DFT results

tetragonal Ca$_{2}$IrPt$_{3}$Ge$_{4}$ in No. 115 by DFT-r2SCAN → unscreened Drude plasma energy 4.39 eV, smallest principal Drude plasma energy ħω_p 2.31 eV, energy of the lowest plasmon mode 15.09 eV, plasmonic FOM (−Re ε/Im ε) at 633 nm 0.36, fraction of incident sunlight absorbed by an opaque specimen 39 %, visible light transmittance of a 10 nm film 30 %
orthorhombic In$_{2}$SnTeO$_{8}$ in No. 65 by DFT-r2SCAN → 1D u$_{rms}$(In) at 298 K 0.064 angstrom, 1D u$_{rms}$(Sn) at 298 K 0.062 angstrom, 1D u$_{rms}$(Te) at 298 K 0.053 angstrom, 1D u$_{rms}$(O) at 298 K 0.081 angstrom
Rh6PtAl in C2/m by DFT-r2SCAN → calculated E$_{g}$^SOC 0.00 eV
Ta2Nb5Pd2 in P-1 by DFT-r2SCAN → calculated E$_{g}$^SOC 0.00 eV
hexagonal VCrIr$_{3}$Mn$_{3}$ in No. 187, [11-20] axis strained uniaxially by -2% by DFT-PBEsol (remark: without LO-TO splitting) → ω$_{max}$(Γ) 296 cm-1
hexagonal HfCu$_{2}$Zn$_{3}$ in No. 191 by DFT-r2SCAN → density of states at the Fermi level with spin-orbit coupling 0.30 per eV per atom, cohesive energy E$_{c}$ including the spin-orbit interaction 3.22 eV atom⁻¹
YNb3Fe8 in P3m1 by DFT-r2SCAN → net magnetization 1.37 Bohr magnetons per atom
tetragonal Ti$_{5}$CuNi$_{2}$ in No. 123 by DFT-PBEsol → K$_{0}$ 147 GPa
CsV3O6(TeO3)2 in P63 by DFT-r2SCAN → convex hull distance ΔE$_{hull}$ 4 meV atom⁻¹, E$_{coh}$ per atom 5.00 eV atom⁻¹, calculated density 4.68 g/cm³, formation energy per atom including spin-orbit coupling -2.035 eV atom⁻¹
tetragonal Al$_{8}$Si (110) in No. 139, outermost layer Al$_{2}$Si, subsurface 3 Al and, on the other side, outermost layer 3 Al, subsurface 3 Al by DFT-r2SCAN → mean E$_{surf}$ 1.01 J/m², isotropic part of the mean tensile surface stress 2.2 N/m
cubic Zr$_{3}$NbN$_{4}$ (100) in No. 221 by DFT-r2SCAN → surface energy per unit area 1.55 J/m²
tetragonal Sc$_{10}$Ge$_{4}$N$_{3}$ in No. 139 by DFT-r2SCAN → Bader volume averaged over Sc sites 11.5 Å3, Bader volume averaged over Ge sites 34.3 Å3, Bader volume averaged over N sites 13.6 Å3
monoclinic ZnIn$_{3}$SnN$_{5}$ in No. 4 by r2SCAN+rVV10 → K$_{0}$ 147 GPa
trigonal Cu$_{2}$ScGaO$_{4}$ in No. 164 by DFT-r2SCAN → avg. on-site spring constant k of Cu 168 N/m, avg. on-site spring constant k of Sc 290 N/m, avg. on-site spring constant k of Ga 222 N/m, avg. on-site spring constant k of O 230 N/m
tetragonal C$_{8}$H$_{16}$O$_{4}$ in No. 79 by r2SCAN + spin-orbit coupling → r2SCAN E$_{g}$ w/ SOC 7.02 eV
tetragonal BiScO$_{4}$ in No. 119 by an independent-particle absorption spectrum (r2SCAN, shifted to HSE06's gap) → calculated absorption onset relative to the band gap 0.46 eV